Simulation summary

| compound | symmetry | method | result |
|---|---|---|---|
| LiPt2Sn3 | P63/mmc | r2SCAN meta-GGA | volume 19.1 Å³/atom |
| tetragonal lanthanum silver aluminum silicide LaAgAlSi$_2$ | I4mm, no. 107 | HSE06 hybrid DFT | density of states within about 0.2 eV of the Fermi level 0.212 states/eV per atom |